Computed values

bismuth zirconium oxide Bi2Zr6O15 (P-1, No. 2) | r²SCAN | net spin moment: 0.00 Bohr magnetons per atom
YZrCo4 (F-43m) | r²SCAN | net spin moment: 0.60 Bohr magnetons per atom
Sr2CuO2Br2 (I4/mmm) | r²SCAN+rVV10 | net spin moment: 0.00 Bohr magnetons per atom
manganese cobalt indium nitride Mn2CoInN (P4/mmm, No. 123) | MN15-L (remark: doubtful) | net spin moment: 1.02 Bohr magnetons per atom
Ti2Co3Ni2Al3 (P4mm) | MS0 | net spin moment: 0.39 Bohr magnetons per atom
MoFeB (Pmma) | r²SCAN | net spin moment: 0.00 Bohr magnetons per atom
NbWMo intermetallic (Fmm2, No. 42) | r²SCAN | net spin moment: 0.00 Bohr magnetons per atom
A15 Cr3Si | rev-vdW-DF2 | net spin moment: 0.00 Bohr magnetons per atom
hexagonal Pd2Si | SCAN | net spin moment: 0.00 Bohr magnetons per atom
Sc4Mg3Ag3 intermetallic (R-3m, No. 166) | r²SCAN | net spin moment: 0.00 Bohr magnetons per atom
barium indium antimonide BaIn2Sb4 (Pnma, No. 62) | r²SCAN+rVV10 | net spin moment: 0.00 Bohr magnetons per atom
lutetium beryllium oxide Lu2BeO4 (Pnma, No. 62) | r²SCAN | net spin moment: 0.00 Bohr magnetons per atom
HfMnRh2 intermetallic (P4/mmm, No. 123) | r²SCAN | net spin moment: 1.19 Bohr magnetons per atom
scandium cobalt phosphide ScCo3P2 (C2/m, No. 12) | r²SCAN | net spin moment: 0.01 Bohr magnetons per atom
iron silver oxide FeAgO4 (I-4, No. 82), in the RuAgO4 lattice | OFR2 | net spin moment: 0.18 Bohr magnetons per atom
potassium lutetium manganese sulfide KLuMnS3 (Cmcm, No. 63) | r²SCAN | net spin moment: 0.00 Bohr magnetons per atom
Cs6NpO6 (R-3) | r²SCAN+U | net spin moment: 0.08 Bohr magnetons per atom
barium iridium boride BaIr5B3 (Cm, No. 8) | r²SCAN | net spin moment: 0.00 Bohr magnetons per atom
Sr8PdIn2 intermetallic (C2/m, No. 12) | r²SCAN | net spin moment: 0.06 Bohr magnetons per atom
NiPtAu intermetallic (I4mm, No. 107) | r²SCAN | net spin moment: 0.00 Bohr magnetons per atom